monoclinic C₁₁H₁₄BrKN₄O₂Pt (C2/m) | r2SCAN+rVV10 | absolute value of the nuclear quadrupole coupling constant of oxygen 9.64 MHz | frequency of the uppermost O NQR line 2.72 MHz | electric field gradient V_zz at Br 1.26 ×10²¹ V/m² | Br-site field-gradient asymmetry parameter 0.20 | absolute value of the nuclear quadrupole coupling constant of bromine 9.37 MHz | frequency of the uppermost Br NQR line 4.72 MHz
monoclinic TmMg₂SbN₄ (P2/c) | r2SCAN+rVV10 | E_f -0.98 eV/atom
NiPd on amorphous ZrO2 | r2SCAN (remark: a learned potential made the glass) | separated-electrode WF 4.58 eV | rigid work of separation 1.54 J/m²
rhombohedral Hf₈C₄N (R-3m), Cu interstitial (Cuᵢ) | r2SCAN (remark: with one C atom pushed out of its site, with the framework broken) | Cu binding energy (one added atom) -1.53 eV
orthorhombic Zn₃MnO₄ (Pmn2₁) | r2SCAN+U | net magnetic moment μ 0.62 Bohr magnetons per atom
orthorhombic CaVS₃ (Pnma) | r2SCAN+rVV10 | E_f -1.57 eV/atom
monoclinic Ba₃TlBr (P2₁/m) | r2SCAN+rVV10 (remark: metallic, and in good metals electrons carry most of the heat) | bulk modulus divided by modulus of rigidity 1.93 | longitudinal elastic wave velocity (v_l) 2.28 km s⁻¹ | shear wave velocity 1.26 km s⁻¹ | v_m 1.40 km s⁻¹ | Θ_D 119 K | minimum phonon thermal conductivity 0.22 W/m·K
monoclinic Mg₂Si₂PSbAs₂ (C2) | HSE06 | m_e* 0.29 m_e